- Bi₂Ba₆NS (Fm3̄m): r2SCAN+rVV10 unit cell volume (40 atoms) 1490 Å³
- Cr₂Cu₃Ag₈O₁₀ (Cm): PBE+U cell volume V 678.5 Å³, number of formula units Z 2, volume per atom 14.75 Å³